| compound | space group | theory | result |
|---|---|---|---|
| K3NaNp2O9 | P-3m1 | r2SCAN | minimum Np–O interatomic distance 1.92 Å; minimum Na–O interatomic distance 2.36 Å; minimum K–O interatomic distance 2.97 Å |
| WCl5 | C2/m | r2SCAN+U+rVV10 | calculated smallest direct gap 1.30 eV; calculated band gap including spin-orbit coupling 1.26 eV |
| TaTiN | P4/nmm | HSE06 | lowest optical phonon frequency at Γ (imaginary shown as negative) 113.3 cm⁻¹ |
| LaAs2P | Pm | r2SCAN | centre of gravity of the occupied As 4p states with respect to the Fermi energy -3.19 eV; per-atom electron population of the occupied P(3p) states 3.7; centre of gravity of the occupied P 3p states with respect to the Fermi energy -2.10 eV |